Simulation summary

r²SCAN gives Tb$_{4}$CoCd [F-43m] a number of 5d electrons per terbium atom in filled states of 2.3, a centroid of the occupied Tb 5d PDOS (E$_{F}$ = 0) of -1.35 eV, a number of 3d electrons per cobalt atom in filled states of 8.0, a centroid of the occupied Co 3d PDOS (E$_{F}$ = 0) of -1.44 eV, a number of 4d electrons per cadmium atom in filled states of 9.9 and a centroid of the occupied Cd 4d PDOS (E$_{F}$ = 0) of -8.90 eV.
r²SCAN predicts that Au$_{3}$Sn$_{5}$Sb [P2/m] has a number of 5s electrons per antimony atom in filled states of 1.8, a centroid of the occupied Sb 5s PDOS (E$_{F}$ = 0) of -9.35 eV, a number of 5p electrons per antimony atom in filled states of 3.4 and a centroid of the occupied Sb 5p PDOS (E$_{F}$ = 0) of -3.10 eV.
r2SCAN+rVV10 gives Rb2B2S7 [C2/c] a number of 4p electrons per rubidium atom in filled states of 6.0, a mean energy of the filled rubidium 4p states measured from the valence band edge of -10.12 eV, a number of 2p electrons per boron atom in filled states of 2.3, a number of 3p electrons per sulfur atom in filled states of 4.4 and a mean energy of the filled sulfur 3p states measured from the valence band edge of -2.83 eV.
r²SCAN gives CuZrS3 [P21/m] a number of 3d electrons per copper atom in filled states of 9.5, a mean energy of the filled copper 3d states measured from the valence band edge of -2.84 eV, a number of 4d electrons per zirconium atom in filled states of 2.6, a number of 3p electrons per sulfur atom in filled states of 4.7 and a mean energy of the filled sulfur 3p states measured from the valence band edge of -3.24 eV.